Calculations on CsBiS₂ (#160) with DFT-PBEsol yield a unit cell volume (hexagonal axes) of 355.7 Å³ and a number of atoms in the cell of 12.

Calculations on W3VSi5 (Imm2) with DFT-PBE yield a unit cell volume of 250.9 Å³ and a number of atoms in the cell of 18.

With DFT (r2SCAN), we obtain for rhombohedral neodymium aluminate a unit cell volume (hexagonal axes, Z = 6) of 318.3 Å³.

Calculations on KHg₂VBr₈ (#2) with r²SCAN+rVV10 yield a unit cell volume of 367.7 Å³ and a number of formula units Z of 1.

Calculations on CsK(ClO₄)₂ (#119) with hybrid DFT (HSE06) yield a unit cell volume (24 atoms) of 429.6 Å³ and a volume per atom of 17.90 Å³.

With DFT (r2SCAN), we obtain for Sm2BeGa2O7 (P-421m) a unit cell volume of 298.3 Å³ and a number of formula units Z of 2.

With SevenNet-l3i5 (machine-learned potential), we obtain for Ta₅MoN₆ (#162) a unit cell volume (12 atoms) of 130.1 Å³.

Calculations on NbSiS4 (P-3m1) with DFT (r2SCAN) yield a unit cell volume of 118.6 Å³, a number of formula units Z of 1 and a volume per atom of 19.76 Å³.

Calculations on Y₃Co₃Sn (#63) with MACE-MPA-0 (machine-learned potential) yield a unit cell volume (28 atoms) of 563.8 Å³.

Calculations on V10Mn (C2/m) with DFT (r2SCAN) yield a unit cell volume of 290.0 Å³ and a number of atoms in the cell of 22.

Calculations on K₂PdSe₂ (#36) with DFT (r2SCAN) yield a unit cell volume of 558.7 Å³, a number of atoms in the cell of 20 and a volume per atom of 27.94 Å³.

Calculations on CdCl₂ (cadmium chloride) (#166) with PBE+D3(BJ) yield a unit cell volume (hexagonal axes) of 223.7 Å³ and a number of atoms in the cell of 9.

Calculations on SrPbNb₂O₈ (#12) with HSE12s yield a unit cell volume (Z = 2) of 408.9 Å³.

Calculations on NiCo2Pt (P4/mmm) with DFT (LDA) yield a unit cell volume of 45.35 Å³ and a number of formula units Z of 1.

With DFT-PBE, we obtain for Cu₂BrI (#26) a unit cell volume of 208.7 Å³, a number of formula units Z of 2 and a volume per atom of 26.09 Å³.

Calculations on Cs₂PtCl₆ (cesium hexachloroplatinate) (#225) with SCAN yield a unit cell volume (36 atoms) of 1074 Å³.

With r²SCAN+rVV10, we obtain for SrCaNF (R3m) a unit cell volume (hexagonal axes, 12 atoms) of 201.6 Å³.

With r²SCAN+rVV10, we obtain for SbS₂ (#164) a unit cell volume of 70.41 Å³ and a number of atoms in the cell of 3.

With DFT (r2SCAN), we obtain for Pb2Ge3C (Imm2) a unit cell volume of 288.9 Å³, a number of atoms in the cell of 12 and a volume per atom of 24.07 Å³.

With PET-OMat-S (machine-learned potential), we obtain for Ru₄Co₂PdNi (#38) a unit cell volume of 206.3 Å³ and a number of formula units Z of 2.

With DFT (r2SCAN), we obtain for SrCa2Ir (Pnma) a unit cell volume of 486.2 Å³ and a number of atoms in the cell of 16.

With DFT (r2SCAN), we obtain for Au₃PO₄ (#121) a unit cell volume of 234.9 Å³ and a number of atoms in the cell of 16.

Calculations on LaBi₂O₄Cl (#15) with DFT-PBE yield a unit cell volume of 633.6 Å³ and a number of formula units Z of 4.

With DFT-PBEsol, we obtain for CsRbLi4BiSb (Pmm2) a unit cell volume (8 atoms) of 245.2 Å³ and a volume per atom of 30.65 Å³.

With DFT (r2SCAN), we obtain for BaWO₄ (barium tungstate) (#14) a unit cell volume (Z = 8) of 712.8 Å³.

With DFT-PBE, we obtain for Zr₄Co₂Cd₅ (#10) a unit cell volume (Z = 1) of 224.2 Å³ and a volume per atom of 20.38 Å³.

Calculations on CoNi₂RhAl₄ (#47) with vdW-DF-C09 yield a unit cell volume (8 atoms) of 97.62 Å³.

With vdW-DF2, we obtain for K₂ClBr (#166) a unit cell volume (hexagonal axes) of 418.2 Å³ and a number of atoms in the cell of 12.

With DFT (r2SCAN), we obtain for PbOs₂O₆ (#162) a unit cell volume (9 atoms) of 125.6 Å³.

Calculations on Ag₃ScIn₂Se₆ (#12) with DFT-PBEsol yield a unit cell volume of 642.7 Å³ and a number of formula units Z of 2.

With r²SCAN+U+rVV10, we obtain for Bi₂FeO₅ (#4) a unit cell volume (64 atoms) of 842.9 Å³.

With DFT-PBEsol, we obtain for Ag₅F₄Br (#87) a unit cell volume of 314.4 Å³, a number of atoms in the cell of 20 and a volume per atom of 15.72 Å³.